r2SCAN+rVV10 run on AlMg₂CuTe₄ (Pmn2₁) finished: unit cell volume = 482.7 Å³, number of atoms in the cell = 16, volume per atom = 30.17 Å³